Simulation summary

Calculations on Ga₂Cu₂MgY (P3̄m1) with r²SCAN yield a nearest-neighbour bond length d(Cu–Ga) of 2.44 angstrom, a nearest-neighbour bond length d(Mg–Cu) of 2.77 angstrom and a nearest-neighbour bond length d(Y–Ga) of 3.09 angstrom.
Calculations on Sr2Pd (C2/m) with r2SCAN+rVV10 yield a C_abs/V of a small sphere in water (400–700 nm) of 39 μm²/μm³ and a C_abs/V of a small sphere in water (700–1350 nm) of 7.9 μm²/μm³.
Calculations on Y₅Br₈ (C2/m) with r2SCAN+rVV10 yield an electron occupation of the 4d subshell per yttrium atom of 1.8, a centre of gravity of the occupied Y 4d states with respect to the Fermi energy of -3.15 eV, an electron occupation of the 4p subshell per bromine atom of 5.3 and a centre of gravity of the occupied Br 4p states with respect to the Fermi energy of -5.88 eV.
With r²SCAN, we obtain for a (010) slab of alpha-TbB₃O₆ an E_surf of 0.67 J m-2.
With r2SCAN+rVV10, we obtain for KCeUS4 (Imma) a saturation magnetisation μ_0M_s of 0.11 T.
With r2SCAN+rVV10, we obtain for CuK₂RbCs₂Sb₂ (R3̄m) a Pugh's ductility index (B/G) of 1.90, a longitudinal wave velocity of 2.72 km s⁻¹, a shear-wave speed c_s of 1.51 km s⁻¹, an average sound velocity of 1.69 km s⁻¹, a Debye temp. of 149 K and an amorphous limit of the lattice thermal conductivity of 0.28 W/(m·K).
With r2SCAN+rVV10 with HSE06 band edges, we obtain for the V_Te defect in BiSb₇Te₁₂ (C2/m) (site 8j at 0.03 0.38 0.35, in the growth that favours it most) (remark: further charges may be stable) a defect formation energy at mid-gap of 1.36 eV.
With r2SCAN with HSE06 band edges, we obtain for the N_O defect in β-TaLi₃O₄ (C2/c) (site 8f at 0.17 0.38 0.86) a (3+/2+) CTL above the VBM of 1.12 eV, a (3+/2+) CTL below the CBM of 5.09 eV, a (0/-) CTL above the VBM of 2.10 eV and a (0/-) CTL below the CBM of 4.11 eV.
Calculations on ordered In₀.₂Ga₀.₂Al₀.₆Sb (Imm2) with DFT-LDA yield a theoretical band gap E_g of 0.61 eV.
With r²SCAN, we obtain for Sn₃Mg₅Cs₂ (I4/mmm) a g(E_F) of 0.29 per eV per atom.
Calculations on Os₃YO₉ (P2₁/m) with r2SCAN shifted to the HSE06 gap yield a n(0) of 3.43, a high-frequency dielectric constant ε_∞ of 11.7, a n(589 nm) of 4.50, a birefringence Δn at long wavelengths of 0.816, a birefringence (λ = 589 nm) of 2.044 and a direct absorption onset at α = 1 μm⁻¹ of 1.54 eV.
With r2SCAN+rVV10 with HSE06 band edges, we obtain for Ga vacancy in β-GaS (P63/mmc) (remark: further charges may be stable) a number of singly occupied orbitals in the 0 charge state of 1, a number of singly occupied orbitals in the -1 charge state of 0.00 and a number of singly occupied orbitals in the -3 charge state of 0.00.